Calculated properties

crystal; symmetry; theory; result
BaYTe2; R3m; r²SCAN+rVV10; band centre from the Fermi level (filled shells, Te 5p) -3.84 eV
Hf2Ta4Ge3C3; C2/c; r2SCAN; "band centre from the Fermi level (filled shells, Ge 4p) -3.57 eV; electrons per atom (filled shells, C 2p) 3.3; band centre from the Fermi level (filled shells, C 2p) -4.84 eV"
Nd5Ge3C; P63/mcm; r2SCAN; band centre from the Fermi level (filled shells, C 2p) -1.39 eV
Y8Ge3BiTe4; R-3m; r²SCAN+rVV10; band centre from the Fermi level (filled shells, Te 5p) -3.85 eV
Hf4GaC3; P63/mmc; r2SCAN; band centre from the Fermi level (filled shells, C 2p) -3.30 eV
UW4C4; P4/m; r2SCAN; band centre from the Fermi level (filled shells, C 2p) -5.07 eV
AgGa2Se4; I-4; r²SCAN+rVV10; band centre from the Fermi level (filled shells, Se 4p) -2.35 eV
Tl2CuS6; C2/c; r²SCAN+rVV10; band centre from the Fermi level (filled shells, S 3p) -3.81 eV
La3Te2S; P-3m1; r²SCAN+rVV10; "band centre from the Fermi level (filled shells, Te 5p) -3.92 eV; electrons per atom (filled shells, S 3p) 4.5; band centre from the Fermi level (filled shells, S 3p) -4.74 eV"
Dy3InC; Pm-3m; r2SCAN; band centre from the Fermi level (filled shells, C 2p) -1.89 eV
NaCl-type neptunium antimonide; -; r²SCAN+rVV10; band centre from the Fermi level (filled shells, Sb 5p) -2.31 eV
Rb2CdU2Se6; C2/m; r²SCAN+rVV10; "band centre from the Fermi level (filled shells, U 5f) -1.08 eV; electrons per atom (filled shells, Se 4p) 4.7; band centre from the Fermi level (filled shells, Se 4p) -2.76 eV"